First-principles data

| Formula | Space group | Case | Method | Remark | Result |
|---|---|---|---|---|---|
| orthorhombic YZn₂Sn₂ | Cmcm | - | r2SCAN | - | electronic density of states at the Fermi level N(E_F) 0.26 per eV per atom |
| monoclinic Ba₈AuGe₂ | C2/m | - | r2SCAN | - | cell volume per atom 42.6 Å^3/atom |
| trigonal LiAgUCl₆ | P3̄1c | - | HSE06 | - | largest sphere-integrated U moment magnitude 1.88 Bohr magnetons |
| Ir5In2Sn5 | I4mm | 119Sn Mössbauer spectrum | r2SCAN | - | mean IS (vs. CaSnO₃ or SnO₂) 1.68 mm/s |
| triclinic SiGe₂P₃ | P1̄ | - | HSE06+D3(BJ) | - | computed E_g 0.17 eV |
| orthorhombic Sr₄TaVN₂O₆ | Amm2 | - | r2SCAN | - | electron band mass 1.30 m0 |
| tetragonal TaMo₄ | I4/m | +3.6% equibiaxial strain in (001) | r2SCAN+SOC | - | cell volume per atom 16.8 Å^3/atom |
| tetragonal YAu₄ | I4/m | - | r2SCAN | - | B_0 124 GPa |
| Ba2CaO2I2 | I4/mmm | - | r2SCAN with spin–orbit coupling | - | VB spin splitting 0.00 meV; VB spin-splitting coefficient α 0.00 eV Å; conduction-band spin splitting 0.00 meV; coefficient α of the linear-in-k spin splitting in the conduction band 0.00 eV Å |
| rhombohedral Ti₂Ru₃Sb₂ | R3m | - | r2SCAN | - | length of lattice vector a 4.377 Å; lattice parameter c 21.29 Å; density ρ 9.061 g/cm^3; nearest-neighbor distance averaged over all atoms 2.643 Å; mean bond length at the Sb site for 11-fold coordination 2.863 Å |
| CdS | P63mc | (11-20) surface, ending in CdS over CdS | r2SCAN+rVV10 | - | computed surface gap 1.54 eV |
| triclinic C₁₀H₁₈O₄Pb | P1̄ | - | r2SCAN+rVV10 | - | mean Pb Bader volume 22.9 Å^3; mean H Bader volume 6.7 Å^3; mean C Bader volume 8.0 Å^3; mean O Bader volume 15.8 Å^3 |
| trigonal VMoC | P3m1 | - | r2SCAN | - | mean V Bader volume 9.9 Å^3; mean Mo Bader volume 15.2 Å^3; mean C Bader volume 9.8 Å^3 |
| MoC(101̄1) (P6̄m2)/CuSbS₂(001) (Pnma) junction | - | - | r2SCAN+rVV10 | this method failed a lab check: work of separation | interfacial work of separation 2.08 J m-2 |
| Hf5Mo4 | P-3m1 | - | AM05 | - | computed E_g 0.00 eV |
| YSc(AsO4)2 | I-4m2 | - | r2SCAN | - | 298 K rms displacement ⟨u_c²⟩^(1/2) of oxygen atoms 0.077 Å; 298 K rms displacement ⟨u_⊥c²⟩^(1/2) of oxygen atoms 0.097 Å |
| Zr3Pt3ZnIn2 | Amm2 | - | r2SCAN | - | ε″ (interband, 0.5 eV) 25; ε″ (interband, 0.75 eV) 27; ε″ (interband, 1 eV) 23; ε″ (interband, 1.25 eV) 19; ε″ (interband, 1.5 eV) 23; ε″ (interband, 2 eV) 29 |
| LiPd2Cu9 | P-3m1 | - | PBEsol | - | wavenumber of the lowest-lying optical phonon at the Brillouin zone centre (negative if imaginary) 89.44 cm-1 |
| tetragonal ordered In₀.₅Ga₄.₅Sn | P4/mmm | - | r2SCAN | - | ratio of absorption cross-section to particle volume for a small sphere suspended in water at wavelengths of 400 to 700 nm 3.4 μm²/μm³; ratio of absorption cross-section to particle volume for a small sphere suspended in water at wavelengths of 700 to 1350 nm 0.88 μm²/μm³ |
| C9H11BrN2O3 | P-1 | - | r2SCAN+rVV10 | - | rate of change of the band gap with pressure -48.5 meV/GPa; computed volumetric deformation potential of the energy gap 0.69 eV; computed direct-gap volume deformation potential a_V 0.66 eV; bulk modulus under hydrostatic loading 14.3 GPa |
| Ag2In2Te3S | C2 | Tb on Ag's site, in the growth that favours it most | r2SCAN+rVV10 with HSE06 band edges | further charges may be stable | E_form (E_F at midgap) 2.56 eV |
| orthorhombic Zn₃TeSe₂ | Imm2 | - | r2SCAN+rVV10 | - | density ρ 5.50 g/cm^3; signed distance to the hull of all other phases (positive above) 16 meV atom⁻¹; cohesion energy 2.87 eV atom⁻¹ |
| SrZrBi2O8 | C2/m | - | BLYP | - | formation energy -1.88 eV atom⁻¹ |
| monoclinic ordered YZnIn₀.₅Al₀.₅ | Cm | - | r2SCAN | - | intraband plasma frequency 3.51 eV; rms Fermi velocity ⟨v_F²⟩^(1/2) 4.70 ×10⁵ m/s; resistivity–mean free path product (ρλ) 21.1 ×10⁻¹⁶ Ω m²; smallest intraband plasma frequency 2.98 eV; largest principal value of ω_p 3.92 eV; ρ_0λ along the best axis 17.9 ×10⁻¹⁶ Ω m² |